Computed values

compound; symmetry; case; method; remark; result
film of Pb(111) on NiSi(011) (MnP structure); -; -; r2SCAN+rVV10; -; "ideal work of separation (W_sep) 1.44 J/m2; W_adh (upper limit 2 × metal surface energy) 0.93 J/m2; angle of contact 0 degrees; equilibrium interface separation deq 2.02 angstrom"
rhombohedral Be2(BO3)F; R-3c, no. 167; at T = 300 K; r2SCAN; -; isochoric volumetric heat capacity 2.19 MJ/(m³ K)
monoclinic NbV3O8; Cm, no. 8; at T = 300 K; r2SCAN+U; -; "cutoff frequency for 50% of the phonon heat transport 72 1/cm; cutoff frequency for 90% of the phonon heat transport 229 1/cm"
triclinic Cs2In2(Te4O10)(TeO3)2; P-1, no. 2; -; HSE06; -; computed VBM–CBM gap 4.36 eV
MnNi6; C2/m; -; MEAM (force field); without LO-TO splitting; highest Γ-point phonon frequency 283 1/cm
triclinic C2H13NO12Se2U; P-1, no. 2; -; r2SCAN+rVV10; -; "stiffness coefficient c44 8.2 GPa; stiffness coefficient c55 14.2 GPa; stiffness coefficient c66 9.3 GPa; stiffness coefficient c14 -1.3 GPa; stiffness coefficient c15 -6.9 GPa; stiffness coefficient c16 2.3 GPa"
monoclinic Ta4SeS11; Pm, no. 6; +2% (010) biaxial strain, out-of-plane dimension fixed; SG4; -; near-Fermi-level density of states (DOS, window half-width ≈ 0.4 eV) 0.208 states/eV per atom
cubic Lu2HgO4; Fd-3m, no. 227; -; r2SCAN; -; formation energy from the elements -2.79 eV/atom